## TaO2 (Immm)
r2SCAN+rVV10 results
cell volume V: 469.1 Å³
number of formula units Z: 12

## Ga2In2AsSb3 (R3m)
PBEsol results
cell volume V (hexagonal axes, 24 atoms): 722.1 Å³

## YNi3Si2 (C2/m)
r2SCAN results
cell volume V: 501.1 Å³
number of formula units Z: 6

## LiIr2Si (Fm-3m)
r2SCAN results
cell volume V: 192.0 Å³
number of formula units Z: 4
volume per atom: 12.00 Å³

## ScAlN2 (P-6m2)
SevenNet-l3i5+D3(BJ) (machine-learned potential) results
cell volume V: 46.63 Å³
number of formula units Z: 1

## Ta7NbC8 (C2/m)
PBE results
cell volume V (32 atoms): 358.9 Å³

## InS (C2/m)
r2SCAN+D3(BJ) results
cell volume V: 627.9 Å³
number of atoms in the cell: 24

## Ag3Cu3Sn2 (P-6m2)
r2SCAN results
cell volume V (Z = 1): 132.7 Å³

## Ba2Si2Te (I-42d)
r2SCAN results
cell volume V: 1597 Å³
number of formula units Z: 8

## InGaPSb (P-4m2)
WC results
cell volume V: 215.3 Å³
number of atoms in the cell: 8

## Sr2ZrNbO6 (Fm-3m)
r2SCAN results
cell volume V: 547.9 Å³
number of atoms in the cell: 40
volume per atom: 13.70 Å³

## Ba3BiO (P63/mmc)
r2SCAN results
cell volume V (Z = 2): 326.0 Å³
volume per atom: 32.60 Å³

## BaAu5Si2 (Pnma)
r2SCAN results
cell volume V (Z = 4): 670.4 Å³
volume per atom: 20.95 Å³

## InGe3N3 (R-3)
r2SCAN results
cell volume V (hexagonal axes, 42 atoms): 798.0 Å³

## Fe2ScSbS5 (P-1)
r2SCAN+rVV10 results
cell volume V (36 atoms): 793.4 Å³
volume per atom: 22.04 Å³

## Fe3Ni (Immm)
PBEsol results
cell volume V: 88.77 Å³
number of atoms in the cell: 8
volume per atom: 11.10 Å³